Within HSEsol, iridium monoboride in P6₃/mmc is found to have a lowest optical phonon at the zone centre (negative if imaginary) of 166.8 cm⁻¹.
Within GGA-PBEsol, LiYPtSn in F-43m is found to have a lowest optical phonon at the zone centre (negative if imaginary) of 119.0 cm⁻¹, a mean lattice thermal conductivity at 300 K of 3.853 W/(m K), a mean lattice thermal conductivity at 300 K with a single isotope of each element of 3.909 W/(m K), a mean electronic relative permittivity of 19.16, a long-wavelength refractive index (mean over directions) of 4.377 and a birefringence (extraordinary less ordinary index) of 0.000.
Within SevenNet-0 (machine-learned potential), RhPt₂CoFe₆ in P4mm is found to have a lowest optical phonon at the zone centre (negative if imaginary) of 29.89 cm⁻¹.
Cd₂La₄SrBaO₁₀ in I422 was studied in r2SCAN+D3(BJ)-ATM, where its lowest optical phonon at the zone centre (negative if imaginary) equals -41.36 cm⁻¹, its mean electronic relative permittivity equals 4.476, its long-wavelength refractive index (mean over directions) equals 2.116 and its birefringence (extraordinary less ordinary index) equals 0.013.
Within r²SCAN, RuSrBa₂S₆ in I4/m is found to have a lowest optical phonon at the zone centre (negative if imaginary) of -97.26 cm⁻¹.
Within MACE-MPA-0 (machine-learned potential), inverse perovskite InCe₃N is found to have a lowest optical phonon at the zone centre (negative if imaginary) of 71.72 cm⁻¹.
Within PET-OMAD-S (machine-learned potential), CuPtPS₂ in Cmc2₁ is found to have a lowest optical phonon at the zone centre (negative if imaginary) of 86.13 cm⁻¹.
In the lab, Al2O3 (alumina) shows a thermal conductivity of 30 W/(m K) (ceramic, 298 K). aluminum(III) oxide in Cmc2₁ was studied in GGA-PBEsol, where its lowest optical phonon at the zone centre (negative if imaginary) equals 152.7 cm⁻¹, its mean lattice thermal conductivity at 300 K equals 25.68 W/(m K) and its mean lattice thermal conductivity at 300 K with a single isotope of each element equals 25.72 W/(m K).